First-principles data

Task: estimate the r2SCAN result for a neutral vacancy on the Se sublattice (site 4 of 7) in ZnCd4Mg2Se7 (No. 160) (vs. pure elements, 42 atoms/cell).
Answer: formation energy 3.1 eV

Task: estimate the r2SCAN result for a neutral vacancy on the O sublattice in ZnBaO2 (No. 152) (O-rich conditions).
Answer: formation energy 4.7 eV

Task: estimate the LDA result for a neutral vacancy on the Cu sublattice in haydeeite (MgH6Cu3O6Cl2) (vs. pure elements, 36 atoms/cell) (remark: doubtful: it includes the strain energy of another functional's geometry).
Answer: formation energy 1.8 eV

Q: What does PBEsol give for a neutral vacancy on the O sublattice (site 2 of 2) in SnCoSc2O6 (No. 146) (vs. pure elements, 40 atoms/cell)?
A: The formation energy is 4.7 eV.

Q: What does r2SCAN give for a neutral vacancy on the Ca sublattice in Sn2CaTe3 (No. 139) (Ca-rich conditions)?
A: The formation energy is 3.6 eV.

Task: estimate the r2SCAN result for a neutral vacancy on the Rb sublattice in RbBe2BO3F2 (No. 167) (Rb-rich conditions).
Answer: formation energy 6.9 eV

Q: What does r²SCAN+SOC give for a neutral vacancy on the Pt sublattice (5-fold site) in Al4InPt3Ca2 (No. 115) (vs. pure elements, 30 atoms/cell) (remark: doubtful: it includes the strain energy of another functional's geometry)?
A: The formation energy is 3.4 eV.

Q: What does r²SCAN+rVV10 give for a neutral vacancy on the Ti sublattice in Al6CuTi (No. 65) (vs. pure elements, 32 atoms/cell)?
A: The formation energy is 2.7 eV.

Task: estimate the r2SCAN result for neutral Ga on the In site (next to 1 N) in Ga3In3N4As2 (No. 8) (vs. pure elements, 36 atoms/cell).
Answer: formation energy -1.0 eV

Task: estimate the r2SCAN result for a neutral vacancy on the Ni sublattice in NiTaGe (No. 62) (Ni-rich conditions).
Answer: formation energy 1.1 eV

Q: What does r2SCAN give for a neutral vacancy on the Te sublattice (site 1 of 4) in Hg3SeTe2 (No. 156) (vs. pure elements, 36 atoms/cell) (remark: doubtful: the cell, or its vacuum, may be too small for this result)?
A: The formation energy is 1.2 eV.

Task: estimate the HSE06 result for a neutral As interstitial in AuAsTe (No. 2) (vs. pure elements, 30 atoms/cell) (remark: doubtful: it includes the strain energy of another functional's geometry).
Answer: formation energy 1.3 eV

Q: What does r²SCAN+rVV10 give for neutral Zn on the Al site (next to 4 Ag, 3 Al and 5 Zn) in Al4Zn4Ag3 (No. 2) (vs. pure elements, 33 atoms/cell)?
A: The formation energy is 0.0 eV.

Q: What does MACE-MPA-0 (machine-learned potential) give for a neutral vacancy on the Te sublattice (site 1 of 2) in ordered MgS0.25Te0.75 (No. 25) (vs. pure elements, 32 atoms/cell)?
A: The formation energy is 3.7 eV.

Q: What does r2SCAN give for a neutral Si vacancy in Ca3Si2O7 (P21/c) (site 4e at 0.43 0.73 0.3, Si-rich)?
A: The formation energy is 11.9 eV.

Task: estimate the r²SCAN+rVV10 result for a neutral vacancy on the O sublattice (next to 1 Ni and 2 Te) in NiTeO4 (No. 74) (vs. pure elements, 24 atoms/cell) (remark: not the ground state; doubtful: it includes the strain energy of another functional's geometry).
Answer: formation energy 2.8 eV

Q: What does PBEsol give for a neutral vacancy on the O sublattice (next to 2 Cd and 4 Mg) in ZnCdMgO3 (No. 10) (vs. pure elements, 24 atoms/cell)?
A: The formation energy is 4.1 eV.

Q: What does r2SCAN give for a neutral vacancy on the Tl sublattice in Tl3PdSr4 (No. 123) (Wyckoff position 2h (0.5, 0.5, 0.24), in the Tl-rich limit)?
A: The formation energy is 0.9 eV.

Task: estimate the r2SCAN result for a neutral vacancy on the Ni sublattice in Ni2CaGe2 (No. 139) (Ni-rich conditions).
Answer: formation energy 0.9 eV

Q: What does r2SCAN give for a neutral vacancy on the Hf sublattice in CrHfP (No. 62) (Hf-rich conditions)?
A: The formation energy is 2.9 eV.

Task: estimate the r2SCAN result for a neutral vacancy on the Mg sublattice in ordered Mg0.25Zn0.75S (No. 215) (Mg-rich conditions).
Answer: formation energy 6.0 eV

Q: What does r2SCAN give for a neutral vacancy on the Nb sublattice in Ga3Nb (No. 139) (Nb-rich conditions)?
A: The formation energy is 1.8 eV.

Task: estimate the r²SCAN+rVV10 result for neutral Ge on the Te site (site 3 of 4) in ordered Sn0.25Ge0.75Te (No. 6) (vs. pure elements, 32 atoms/cell).
Answer: formation energy 1.6 eV

Task: estimate the r2SCAN result for a neutral Ti vacancy in Ba4Ti11O26 (P1) (site 1a at 0.12 0.87 0.32, Ti-rich).
Answer: formation energy 11.7 eV

Task: estimate the AM05 result for neutral W on the Hf site in Zn4WHf (No. 216) (vs. pure elements, 24 atoms/cell) (remark: doubtful: it includes the strain energy of another functional's geometry).
Answer: formation energy 1.3 eV

Task: estimate the r2SCAN result for a neutral Ni vacancy in Ni3PtSi4 (P21/m) (site 2e at 0.51 0.25 0.9, Ni-rich).
Answer: formation energy 1.6 eV

Task: estimate the r2SCAN result for a neutral vacancy on the S sublattice in NbSnS2 (No. 194) (S-rich conditions).
Answer: formation energy 3.5 eV

Task: estimate the rev-vdW-DF2 result for neutral Ag on the Pt site (4-fold site) in Sn4AgPt3Sr2 (No. 115) (vs. pure elements, 30 atoms/cell) (remark: doubtful: it includes the strain energy of another functional's geometry).
Answer: formation energy 0.7 eV